At the r2SCAN level, Ba₃V₂O₁₈P₄ in P-1, triclinic shows an isochoric specific heat at 298 K of 0.493 J/(g K).
According to r2SCAN, Cs2CaF4 in I4/mmm has an isochoric specific heat at 298 K of 0.425 J/(g K).